{"formula": "monoclinic La-Co-In compound La6Co2In", "sg": "C2/m, #12", "xc": "r²SCAN", "5d-projected local density of states at the Fermi level per eV per lanthanum atom": 0.58, "4f-projected local density of states at the Fermi level per eV per lanthanum atom": 0.081, "3d-projected local density of states at the Fermi level per eV per cobalt atom": 0.39, "5s-projected local density of states at the Fermi level per eV per indium atom": 0.019, "5p-projected local density of states at the Fermi level per eV per indium atom": 0.53}
{"formula": "tetragonal Mg-Rh-Cu compound MgRhCu2", "sg": "I-4m2, #119", "xc": "GGA-PBEsol", "lowest Γ-point phonon frequency excluding acoustic modes (imaginary reported as negative) [cm^-1]": 153.7, "phonon-limited in-plane resistivity ρab at 300 K [μΩ cm]": 8.561, "c-axis ρe-ph at 300 K [μΩ cm]": 7.043, "EPC constant λ": 0.179, "electronic mean free path ℓ at 300 K [nm]": 13.84}
{"formula": "Pt3Sb deposited on a-SiO2", "xc": "r2SCAN with HSE06 band edges", "remark": "a learned potential made the glass; doubtful", "Schottky barrier height for holes [eV]": 4.48}
{"formula": "KFeTi2O6", "sg": "C2/c", "xc": "r2SCAN+U", "energy above the convex hull [meV atom⁻¹]": 75, "density ρ [g/cm3]": 3.10}